When P63/mmc Nb4AlC3(0001) on Fm-3m Cu(111), fit 2 is calculated with r2SCAN+rVV10, the ideal work of separation (W_sep) is 4.16 J m-2, the shortest interatomic distance across the interface is 2.54 Å and the ΔΦ (film relative to the substrate) is -0.318 eV. We ran linear response in r2SCAN on monoclinic HgIn4Te3 [P2/c] and found that its EPC constant λ calculated with r2SCAN is 0.74. We ran r2SCAN+U on trigonal CrNpO6Y [P-31c] and found that its saturation magnetization is 0.40 T. We ran DFT (r2SCAN) on monoclinic C3Mo2Sc2 [C2/m] and found that its G-modulus is 118 GPa and its elastic modulus is 286 GPa. We ran DFT (r2SCAN) on orthorhombic Al2B3N5 [Imm2] (+1% biaxial strain in the (001) plane) and found that its lowest optical phonon frequency at Γ (imaginary shown as negative) is 262.1 cm^-1, its lattice thermal conductivity (κxx + κyy + κzz)/3 at 300 K is 81.00 W/(m·K) and its isotropic average of the lattice thermal conductivity tensor at 300 K in the absence of isotopic disorder is 83.93 W/(m·K). We ran hybrid DFT (HSE06) on tetragonal Au4BrClK6 [I4/mmm] and found that its lowest optical phonon frequency at Γ (imaginary shown as negative) is 18.90 cm^-1. We ran hybrid DFT (HSE06) on a native In interstitial in monoclinic Ba3In2P4 [C2/c] (remark: further charges may be stable) and found that its transition level ε(+/3+) measured from the VBM is 0.73 eV, its transition level ε(+/3+) measured down from the CBM is 1.09 eV, its transition level ε(0/+) measured from the VBM is 1.48 eV, its transition level ε(0/+) measured down from the CBM is 0.34 eV, its transition level ε(-/0) measured from the VBM is 1.66 eV and its transition level ε(-/0) measured down from the CBM is 0.16 eV. When an orthorhombic InSbS3 (001)/cubic TbNiSb (110) stack is calculated with r2SCAN+rVV10, the ideal work of separation (W_sep) is 1.21 J m-2, the shortest interatomic distance across the interface is 2.26 Å and the interface dipole Δ is 0.88 eV. We ran PBEsol+DMFT on tetragonal Au3Mn2 [I4/mmm] (+1% biaxial strain in the (001) plane) and found that its maximum long-time d-shell magnetic moment in the paramagnetic phase is 3.845 Bohr magnetons and its largest instantaneous d-shell moment m_inst is 3.936 Bohr magnetons. We ran DFT (r2SCAN) on rhombohedral As4La8SSe3 [R-3m] and found that its temperature coefficient of resistivity at 300 K is 0.35 % per K, its electrical resistivity at 77 K is 3.6 μΩ-cm, its 8 nm wire resistivity at 300 K along the best of three axes is 47 μΩ-cm, its current-weighted MFP at 300 K is 9.9 nm, its Drude relaxation time at 300 K is 15 fs and its electron thermal conductivity ke at 300 K (WF law) is 35 W/(m·K). When monoclinic Pt5Se4 [P21/c] (at 600 K) is calculated with DFT (r2SCAN), the median group velocity vg of the heat carriers in the most thermally resistive direction is 1.3 km s⁻¹ and the median lifetime of heat-carrying phonons along the direction of lowest thermal conductivity is 28 ps. When orthorhombic Ni5Pt6Sb [Immm] is calculated with DFT (r2SCAN), the crystal density is 15.8 g/cm³. As measured, LiO3Ta (R3c) has a thermal conductivity of 4.4 W/(m K) (trigonal). When ferroelectric LiO3Ta [R3c] (at 300 K) is calculated with DFT (r2SCAN), the lattice thermal conductivity (kL) is 6.7 W/(m·K), the κ_lat without phonon-isotope scattering is 6.7 W/(m·K), the κph with boundary scattering for 100 nm grains is 5.0 W/(m·K), the lattice heat diffusivity is 2.2 mm²/s, the constant-volume heat capacity is 2.98 MJ/(m³ K) and the heat-capacity-weighted mean anharmonic linewidth relative to frequency (%) is 2.6. When Y2MgSnO6 [R3] is calculated with DFT (r2SCAN), the frequency ω of the strongest infrared-active mode is 386 cm^-1, the integrated intensity of the strongest infrared absorption band is 2439 km/mol, the total intensity of the IR-active modes is 7632 km/mol and the highest polar LO phonon frequency is 669 cm^-1. We ran DFT (r2SCAN) on ZnSb2O4 [P42/mbc] and found that its B/G ratio is 2.94, its speed of sound (longitudinal) is 3.71 km s⁻¹, its transverse speed of sound is 1.79 km s⁻¹, its mean acoustic wave velocity is 2.01 km s⁻¹, its Debye temperature θD is 240 K and its minimum lattice thermal conductivity κ_min is 0.65 W/(m·K). We ran DFT (r2SCAN) on monoclinic Ca2O12Si4Zr [P21/m] and found that its root-mean-square displacement of Ca along one axis at 0 K is 0.051 Å, its root-mean-square displacement of Zr along one axis at 0 K is 0.034 Å, its root-mean-square displacement of Si along one axis at 0 K is 0.041 Å and its root-mean-square displacement of O along one axis at 0 K is 0.061 Å.